DFT results

crystal & space group & functional & result \\
\hline
WCaBa$_{2}$O$_{6}$ & Fm-3m, #225 & HSE & unit cell volume (Z = 4) 591.7 Å³ \\
LuOCl & Pmmn & HSE & unit cell volume (Z = 2) 138.4 Å³ \\
Bi$_{2}$Ag$_{3}$Ce & P-3m1, #164 & SevenNet-0 (machine-learned potential) & unit cell volume 152.1 Å³; number of atoms in the cell 6 \\
MoO$_{3}$ & P4/ncc, #130 & r2SCAN+U & unit cell volume 218.2 Å³; number of formula units Z 4; volume per atom 13.64 Å³ \\
2H delafossite AlAgO$_{2}$ & - & r²SCAN & unit cell volume (8 atoms) 87.98 Å³ \\
InAlW$_{2}$O$_{8}$ & Cm, #8 & TM & unit cell volume 263.7 Å³; number of atoms in the cell 24 \\
BiNi$_{2}$Mn & Pmmn, #59 & r2SCAN+rVV10 & unit cell volume 1238 Å³; number of atoms in the cell 72 \\
AlGaSbAs & Pmm2, #25 & PET-OMat-S (machine-learned potential) & unit cell volume (4 atoms) 107.3 Å³; volume per atom 26.83 Å³ \\
CdTl$_{3}$Li$_{3}$Cl$_{8}$ & R-3m, #166 & r2SCAN+rVV10 & unit cell volume (hexagonal axes, Z = 3) 1096 Å³ \\
NbBaKSe$_{4}$ & P2$_{1}$/m, #11 & GGA-PBE & unit cell volume 488.3 Å³; number of formula units Z 2 \\
Zn$_{3}$CdSe$_{3}$Te & P3m1, #156 & HSE & unit cell volume 207.7 Å³; number of formula units Z 1; volume per atom 25.96 Å³ \\
Mo3IrCuAl3 & P3m1 & TM & unit cell volume 123.7 Å³; number of atoms in the cell 8 \\